First-principles data

According to r2SCAN, Fe$_{\mathrm{Co}}$ in Al$_{2}$CoRh (Fm$\bar{3}$m, cubic) (substitution level 1/8) has a substitution energy E$_{sub}$ of 0.49 eV. At the r2SCAN+D3(BJ) level, Sb$_{\mathrm{Sn}}$ (site 3 of 3) in S$_{4}$Se$_{4}$Sn$_{3}$Ti (Pm, monoclinic) (substitution level 1/6) shows a substitution energy E$_{sub}$ of 0.89 eV. At the HSE06 level, F substituting for O (site 2 of 3) in BaO6Cl2 (Fdd2) (1 in 24) shows a substitution energy E$_{sub}$ of -1.26 eV. At the MACE-MPA-0 (machine-learned potential) level, Li$_{\mathrm{Zn}}$ in In$_{2}$TiZn (P4/mmm, tetragonal) (substitution level 1/8) shows a substitution energy E$_{sub}$ of -0.46 eV. According to HSE06, Ge$_{\mathrm{C}}$ in CFeGaMn$_{2}$ (P2/m, monoclinic) (substitution level 1/6) (remark: doubtful: it includes the strain energy of another functional's geometry) has a substitution energy E$_{sub}$ of 2.84 eV. At the PET-OMat-S (machine-learned potential) level, W-site vanadium in N$_{2}$WZn (P6$_{3}$mc, hexagonal) (substitution level 1/8) shows a substitution energy E$_{sub}$ of -0.42 eV. At the revTPSS level, Ge$_{\mathrm{Sb}}$ in AsK$_{2}$Pb$_{2}$Sb (P3m1, trigonal) (substitution level 1/4) (remark: doubtful: it includes the strain energy of another functional's geometry) shows a substitution energy E$_{sub}$ of 0.89 eV. According to PBEsol, Re$_{\mathrm{Si}}$ in Si$_{3}$Y$_{5}$ (P6$_{3}$/mcm, hexagonal) (substitution level 1/12) has a substitution energy E$_{sub}$ of 2.85 eV. According to r2SCAN+SOC, Cd$_{\mathrm{Zn}}$ in C$_{2}$InZnZr$_{4}$ (P$\bar{6}$m2, hexagonal) (substitution level 1/4) has a substitution energy E$_{sub}$ of -0.10 eV. According to LDA, As$_{\mathrm{O}}$ in spinel zinc gallate (Fd$\bar{3}$m, cubic) (substitution level 1/16) (remark: doubtful: it includes the strain energy of another functional's geometry) has a substitution energy E$_{sub}$ of 7.20 eV. According to rVV10, Ru$_{\mathrm{Ti}}$ in titanium trisulfide (P2$_{1}$/m, monoclinic) (substitution level 1/8) has a substitution energy E$_{sub}$ of 3.89 eV. At the r2SCAN level, Ti substituting for Hf (site 3 of 3) in Hf5N2 (P-1) (1 in 20) shows a substitution energy E$_{sub}$ of 0.10 eV. At the r2SCAN level, Na$_{\mathrm{Ca}}$ in CaNiRuSi$_{2}$ (I$\bar{4}$m2, tetragonal) (substitution level 1/5) shows a substitution energy E$_{sub}$ of 1.71 eV. According to BLYP, W substituting for V in Ta2VMoC2 (P3m1) (1 in 4) (remark: doubtful: it includes the strain energy of another functional's geometry) has a substitution energy E$_{sub}$ of 0.49 eV. At the LDA level, Zn$_{\mathrm{Al}}$ in AlBNP (R3m, rhombohedral) (substitution level 1/13) (remark: doubtful: it includes the strain energy of another functional's geometry) shows a substitution energy E$_{sub}$ of 1.89 eV. According to r2SCAN, Ni$_{\mathrm{Pt}}$ in Ir$_{3}$Pt (C2/m, monoclinic) (substitution level 1/9) has a substitution energy E$_{sub}$ of -0.21 eV. According to SOGGA11, Hg$_{\mathrm{In}}$ in InNb$_{3}$ (P4/mmm, tetragonal) (substitution level 1/8) has a substitution energy E$_{sub}$ of 0.16 eV. At the r2SCAN+SOC level, N$_{\mathrm{S}}$ in Pd$_{3}$S$_{2}$Sn$_{2}$ (I2$_{1}$3, cubic) (substitution level 1/8) (remark: doubtful: it includes the strain energy of another functional's geometry) shows a substitution energy E$_{sub}$ of 2.15 eV. At the PET-MAD-S 1.6 (machine-learned potential) level, Te substituting for S (next to 2 La and 4 Y) in La3Y5S8 (R-3m) (1 in 16) shows a substitution energy E$_{sub}$ of 1.80 eV. According to PBEsol, Mg$_{\mathrm{Cd}}$ (next to 4 S) in CdS$_{3}$SeZn$_{3}$ (P3m1, trigonal) (substitution level 1/8) has a substitution energy E$_{sub}$ of -1.63 eV. At the PET-OMAD-S (machine-learned potential) level, I$_{\mathrm{Te}}$ (3-fold site) in Sb$_{2}$SnTe$_{4}$ (R$\bar{3}$m, rhombohedral) (substitution level 1/16) (remark: doubtful: it includes the strain energy of another functional's geometry) shows a substitution energy E$_{sub}$ of -0.11 eV. According to r2SCAN+rVV10, Pb substituting for Al in AgAlO2 (Pna21) (1 in 8) has a substitution energy E$_{sub}$ of 7.02 eV. According to PBEsol+SOC, Sb$_{\mathrm{Bi}}$ in BiCuSr (P$\bar{6}$m2, hexagonal) (substitution level 1/8) has a substitution energy E$_{sub}$ of -0.59 eV. At the r2SCAN level, Mo-site vanadium in sodium hexachloromolybdate(III) (P$\bar{3}$1c, trigonal) (substitution level 1/4) (remark: doubtful: the run may have ended in a false, metastable or unconverged electronic or spin state) shows a substitution energy E$_{sub}$ of -1.39 eV. At the HSE06 level, Bi substituting for Se (next to 1 Mo and 2 W) in W2TiMoSe8 (Pmm2) (1 in 16) (remark: doubtful: it includes the strain energy of another functional's geometry) shows a substitution energy E$_{sub}$ of 2.46 eV. At the rVV10 level, Ti substituting for Sn in CuSbSnS4 (Imma) (1 in 4) (remark: doubtful: it includes the strain energy of another functional's geometry) shows a substitution energy E$_{sub}$ of -2.86 eV. At the r2SCAN+D3(BJ) level, F$_{\mathrm{O}}$ (site 2 of 3) in AgO$_{8}$Pd$_{4}$ (C2/m, monoclinic) (substitution level 1/16) shows a substitution energy E$_{sub}$ of -1.34 eV. According to MS0, As$_{\mathrm{P}}$ in Ba$_{2}$P$_{2}$Sc (C2/c, monoclinic) (substitution level 1/12) (remark: doubtful: it includes the strain energy of another functional's geometry) has a substitution energy E$_{sub}$ of 0.03 eV. At the PBEsol level, Cl$_{\mathrm{F}}$ (1-fold site) in cesium tetrafluoroantimonate(III) (C2, monoclinic) (substitution level 1/16) shows a substitution energy E$_{sub}$ of 1.96 eV. According to r2SCAN+rVV10, Si$_{\mathrm{As}}$ in AsIn$_{4}$NP$_{2}$ (Pm, monoclinic) (substitution level 1/4) has a substitution energy E$_{sub}$ of 1.75 eV. At the SevenNet-l3i5+D3(BJ) (machine-learned potential) level, Cl$_{\mathrm{S}}$ (site 1 of 3) in Mo$_{3}$S$_{3}$Se$_{5}$W (Pm, monoclinic) (substitution level 1/6) shows a substitution energy E$_{sub}$ of 0.24 eV. At the MACE-MPA-0 (machine-learned potential) level, Pd$_{\mathrm{Cu}}$ in CuSnTi$_{2}$ (P4/mmm, tetragonal) (substitution level 1/8) shows a substitution energy E$_{sub}$ of -0.94 eV.